Simulation summary

r²SCAN+U predicts that Fe₂Ge₃O₈ [C2/m] has an elastic constant (C11) of 253 GPa, an elastic constant (C12) of 81.0 GPa, an elastic constant (C13) of 115 GPa, an elastic constant (C22) of 339 GPa, an elastic constant (C23) of 121 GPa and an elastic constant (C33) of 310 GPa.